Calculated properties

According to Meep, on r²SCAN with the gap of HSE06, WBi4O8Te (#46) has a wire-grid PER at 248 nm of 46.0 dB and a 248 nm transmittance as a wire-grid polarizer of 41 %. At the r²SCAN with HSE06 band edges level, an O_N center in β-Ge3N4 (site 2c at 1/3 2/3 0.25) shows a spectral width of the emission at T = 300 K (h⁺ capture, initial q = -1) of 0.58 eV. According to r²SCANh, MgGeZnSe3 (#156) (at 1.5 GPa) has a V/N of 20.1 Å³ per atom. According to r²SCAN+rVV10, C26H26F6N8O6Si (P-1) has an energy separation ΔE to the next valence band of 0.28 eV. According to r2SCAN meta-GGA, Nb3Ta4Ti (#47) has a stiffness coefficient c11 of 244 GPa, a stiffness coefficient c12 of 145 GPa, a stiffness coefficient c13 of 142 GPa, a stiffness coefficient c22 of 231 GPa, a stiffness coefficient c23 of 149 GPa and a stiffness coefficient c33 of 236 GPa. According to r²SCAN with HSE06 band edges, interstitial O in WO3 (Pbcn) (in the growth that favours it most) (remark: further charges may be stable) has an energy of defect formation with the Fermi level at the gap centre of 2.34 eV. According to r2SCAN meta-GGA, Si3Ge2Sn (#119) (-2.4% uniaxial strain along [001]) has a total energy per atom referenced to zero strain of 4.370 meV/atom and a stress along the uniaxial loading direction (positive for tension) of -2.421 GPa. According to r2SCAN meta-GGA, Rh2Cr (#139) has a CIELAB lightness L* of 87, an a* coordinate in CIELAB color space of -1, a color parameter b* of 3 and a C* value in CIELAB color space of 3.